Calculated properties

Crystal; Symmetry; System; Method; Result
Ba2RhZrO6; Fm-3m, cubic; -; r2SCAN meta-GGA; highest zero-field quadrupole resonance frequency of the O nuclei 1.41 MHz
Zr2O(AsO4)2; C2/m, monoclinic; absolute temperature 300 K; r2SCAN meta-GGA; "median velocity of phonons carrying heat along the best-conducting direction 2.3 km/s; median lifetime of phonons carrying heat along the best-conducting direction 2.0 ps"
Rb2K3IO6; C2/m, monoclinic; -; HSE06 hybrid DFT; "theoretical smallest direct band-gap energy E_g,dir 3.59 eV; theoretical fundamental gap including spin–orbit effects 3.56 eV; theoretical spin-orbit-corrected direct band-gap energy 3.60 eV"
Nb5VRh2; P-4m2, tetragonal; -; r²SCAN with spin–orbit coupling; "local orbital moment on V for spin quantisation along the c axis -0.013 μB; local orbital moment on V for spin quantisation along the a axis -0.021 μB"